Calculated properties

r2SCAN with HSE06 band edges predicts that Ti vacancy in Ti3Sn7O20 in Cmmm (site 2a at 0 0 0) has a ZPL (e⁻ capture at q = -3) of 1.80 eV, a relaxation energy E$_{rel}$ (electron capture, initial charge -3) of 0.83 eV, a mean phonon energy E$_{ph}$ for capture of an electron by the -3 charge state of 67 meV, a lower limit of the Huang-Rhys parameter for electron capture at q = -3 of 12.3, a classical barrier height E$_b$ for radiationless electron capture at defect charge -3 of 0.28 eV and a luminescence peak if a centre of charge -3 captures an electron radiatively of 0.97 eV.
r2SCAN+rVV10 with HSE06 band edges predicts that Mn on Sc's site in Rb2YScTe4 in P2/m has a ZPL (e⁻ capture at q = 0) of 1.36 eV, a relaxation energy E$_{rel}$ (electron capture, initial charge 0) of 0.33 eV, a mean phonon energy E$_{ph}$ for capture of an electron by the 0 charge state of 14 meV and a luminescence peak if a centre of charge 0 captures an electron radiatively of 1.02 eV.
r2SCAN with HSE06 band edges predicts that an O-site vacancy (VO) in YOF in Pnma, No. 62 has a zero-phonon line for hole capture in charge state +1 of 3.61 eV, a d$_{FC}$ (hole capture, initial charge state +1) of 1.68 eV, an average phonon energy for hole capture in charge state +1 of 44 meV, a HR factor S, lower limit (h⁺ capture, charge state +1) of 37.9, a classical barrier height E$_b$ for nonradiative h⁺ capture at q = +1 of 0.56 eV and a vertical emission energy for radiative hole capture by the +1 state of 1.93 eV.
r2SCAN with HSE06 band edges predicts that a Ti substitutional on Ta (TiTa) in TaAlCaO$_5$ in C2/c, No. 15 has a ZPL (e⁻ capture at q = 0) of 4.43 eV, a relaxation energy E$_{rel}$ (electron capture, initial charge 0) of 1.44 eV, a mean phonon energy E$_{ph}$ for capture of an electron by the 0 charge state of 60 meV, a lower limit of the Huang-Rhys parameter for electron capture at q = 0 of 24.1, a classical barrier height E$_b$ for radiationless electron capture at defect charge 0 of 1.55 eV and a luminescence peak if a centre of charge 0 captures an electron radiatively of 2.99 eV.
r2SCAN+rVV10 with HSE06 band edges predicts that a N substitutional on Se (NSe) in NbK$_3$Se$_4$ in Pnma, No. 62 (4c site (0.19, 0.25, 0.76)) (remark: further charges may be stable) has a ZPL (e⁻ capture at q = 0) of 1.72 eV, a relaxation energy E$_{rel}$ (electron capture, initial charge 0) of 0.38 eV, a mean phonon energy E$_{ph}$ for capture of an electron by the 0 charge state of 21 meV, a lower limit of the Huang-Rhys parameter for electron capture at q = 0 of 17.7, a classical barrier height E$_b$ for radiationless electron capture at defect charge 0 of 1.19 eV and a luminescence peak if a centre of charge 0 captures an electron radiatively of 1.34 eV.
r2SCAN+rVV10 with HSE06 band edges predicts that an I substitutional on Se (ISe) in ScAgP$_2$Se$_6$ in P-31c, No. 163 (remark: further charges may be stable) has a ZPL (e⁻ capture at q = +1) of 1.20 eV, a relaxation energy E$_{rel}$ (electron capture, initial charge +1) of 0.56 eV, a mean phonon energy E$_{ph}$ for capture of an electron by the +1 charge state of 20 meV, a lower limit of the Huang-Rhys parameter for electron capture at q = +1 of 28.1, a classical barrier height E$_b$ for radiationless electron capture at defect charge +1 of 0.18 eV and a luminescence peak if a centre of charge +1 captures an electron radiatively of 0.64 eV.
r2SCAN+rVV10 with HSE06 band edges predicts that a Sr-site vacancy (VSr) in Sr$_6$SeS$_5$ in C2/m, No. 12 (8j site at (0.25, 0.33, 0.75)) has a ZPL (e⁻ capture at q = -1) of 2.21 eV, a relaxation energy E$_{rel}$ (electron capture, initial charge -1) of 0.50 eV, a mean phonon energy E$_{ph}$ for capture of an electron by the -1 charge state of 23 meV, a lower limit of the Huang-Rhys parameter for electron capture at q = -1 of 21.6, a classical barrier height E$_b$ for radiationless electron capture at defect charge -1 of 1.48 eV and a luminescence peak if a centre of charge -1 captures an electron radiatively of 1.72 eV.
r2SCAN+rVV10 with HSE06 band edges predicts that H at an interstitial site (H$_{\mathrm{i}}$) in SnAg$_2$BaSeS$_3$ in P1, No. 1 has a zero-phonon line for hole capture in charge state 0 of 0.62 eV and a d$_{FC}$ (hole capture, initial charge state 0) of 1.17 eV.
DD-RSH-CAM predicts that C on O's site in monoclinic ZrO2 in P21/c (site 4e at 0.43 0.17 0.66) has a zero-phonon line for hole capture in charge state +3 of 3.22 eV, a d$_{FC}$ (hole capture, initial charge state +3) of 1.44 eV, an average phonon energy for hole capture in charge state +3 of 102 meV, a HR factor S, lower limit (h⁺ capture, charge state +3) of 14.2, a classical barrier height E$_b$ for nonradiative h⁺ capture at q = +3 of 0.55 eV and a vertical emission energy for radiative hole capture by the +3 state of 1.78 eV.
r2SCAN+rVV10 with HSE06 band edges predicts that Nb on Ti's site in ilmenite-type TiSnO3 in R-3 has a zero-phonon line for hole capture in charge state 0 of 1.08 eV, a d$_{FC}$ (hole capture, initial charge state 0) of 0.85 eV, an average phonon energy for hole capture in charge state 0 of 63 meV and a HR factor S, lower limit (h⁺ capture, charge state 0) of 13.5.
r2SCAN+rVV10 with HSE06 band edges predicts that a Br substitutional on Se (BrSe) in δ-GaSe in P6$_3$mc, No. 186 (Wyckoff position 2a (0, 0, 0.36)) has a zero-phonon line for hole capture in charge state 0 of 1.19 eV, a d$_{FC}$ (hole capture, initial charge state 0) of 0.70 eV, an average phonon energy for hole capture in charge state 0 of 15 meV, a HR factor S, lower limit (h⁺ capture, charge state 0) of 47.1, a classical barrier height E$_b$ for nonradiative h⁺ capture at q = 0 of 0.09 eV and a vertical emission energy for radiative hole capture by the 0 state of 0.49 eV.
r2SCAN with HSE06 band edges gives Al on Bi's site in Bi3Al5O12 in Ia-3d (remark: further charges may be stable) a zero-phonon line for hole capture in charge state -2 of 3.23 eV, a d$_{FC}$ (hole capture, initial charge state -2) of 0.95 eV, a vertical emission energy for radiative hole capture by the -2 state of 2.28 eV and an emission FWHM at 300 K for hole capture in charge state -2 of 0.58 eV.